DFT results

hexagonal Sb₂AlP₃ (No. 187) / DFT-PBEsol / conventional cell volume 146.9 Å³ / number of atoms in the cell 6
monoclinic VHf₂S₂Se₄ (No. 8) / rev-vdW-DF2 / unit-cell volume 399.5 Å³ / number of formula units Z 2